First-principles data

According to PBEsol, Ag3BiTe3 [R-3] (compare: mixture) has a band gap in PBEsol of 0.70 eV.